tetragonal FrNaCdS2 (francium sodium cadmium sulfide) in I-4m2, #119
functional: r2SCAN+rVV10
field gradient Vzz (Cd): 4.33 ×10²¹ V/m²
field gradient's asymmetry (Cd): 0.00
field gradient Vzz (S): 8.65 ×10²¹ V/m²
field gradient's asymmetry (S): 0.96
quadrupole coupling size (S): 14.5 MHz
highest NQR line (S): 8.29 MHz

orthorhombic ScCoGa2 intermetallic in Pnma, #62
functional: r²SCAN
field gradient Vzz (Sc): -3.15 ×10²¹ V/m²
field gradient's asymmetry (Sc): 0.98
quadrupole coupling size (Sc): 16.8 MHz
highest NQR line (Sc): 3.22 MHz
field gradient Vzz (Co): 2.47 ×10²¹ V/m²
field gradient's asymmetry (Co): 0.15

rhombohedral YHfPd2 intermetallic in R-3m, #166
functional: r²SCAN
field gradient Vzz (Y): -7.77 ×10²¹ V/m²
field gradient's asymmetry (Y): 0.00
field gradient Vzz (Hf): 36.0 ×10²¹ V/m²
field gradient's asymmetry (Hf): 0.00
quadrupole coupling size (Hf): 2936 MHz
highest NQR line (Hf): 629 MHz

triclinic Br2CuFeI2 in P1, #1
functional: r2SCAN+U+rVV10
field gradient Vzz (Cu): -1.07 ×10²¹ V/m²
field gradient's asymmetry (Cu): 0.13
quadrupole coupling size (Cu): 5.68 MHz
highest NQR line (Cu): 2.85 MHz
field gradient Vzz (Fe): 1.51 ×10²¹ V/m²
field gradient's asymmetry (Fe): 0.17